Task: estimate the DFT-r2SCAN result for Y₃RhCu₂ (space group P4/mmm).
Answer: worst-axis ρ_0λ 19.9 ×10⁻¹⁶ Ω m²

Task: estimate the DFT-r2SCAN result for CmCuZnP2 (space group P3m1).
Answer: total magnetization 7 μB per formula unit, spontaneous magnetization 0.90 T and spin polarisation at the Fermi level 100 %

Q: What does r2SCAN+rVV10 shifted to the HSE06 gap give for Na2Ag2NpTe4 (space group C2/m)?
A: The theoretical onset–gap separation (E_onset − E_gap) is 0.42 eV, the direct optical absorption onset E_onset at 10 μm⁻¹ is 1.64 eV, the absorption coefficient at 589 nm from direct transitions is 16 per μm and the theoretical maximum power conversion efficiency of a 0.5 μm thick solar cell from direct absorption is 14.6 %.

Task: estimate the r2SCAN+rVV10 result for NaGa2PaCl8 (space group P2/m).
Answer: Ga NQCC (absolute value) 27.7 MHz, highest Ga NQR frequency 14.4 MHz, Pa-site V_zz 11.6 ×10²¹ V/m² and Pa quadrupolar asymmetry parameter η_Q 0.74

Q: What does r2SCAN+rVV10 give for La₄YTe₇ (space group Cm)?
A: The worst-axis ρ_0λ is 338 ×10⁻¹⁶ Ω m².

Task: estimate the r2SCAN+rVV10 with HSE06 band edges result for the P4/mmm Ba₂Nb₅O₉(001)/Pnnm PtO₂(110) contact (remark: this method failed a lab check: a barrier's change between two metals on one substrate).
Answer: barrier height Φ_Bn 1.09 eV and barrier height Φ_Bp 1.02 eV

Task: estimate the DFT-PBEsol result for Mo₂Co₂PtNi (space group P4/mmm) (fixed Fe₂Co₂PtNi cell).
Answer: DOS near E_F (about ±0.2 eV) 1.007 states/eV per atom

Task: estimate the r2SCAN+U result for Rb₂KVF₆ (space group C2/m).
Answer: rate of change of the band gap with pressure -10.7 meV/GPa, theoretical change in band gap per unit volumetric strain 0.44 eV, theoretical volume deformation potential of the minimum direct band gap 0.34 eV, logarithmic volume derivative of the magnetic moment 0.02 and bulk modulus −V(∂P/∂V) 41.1 GPa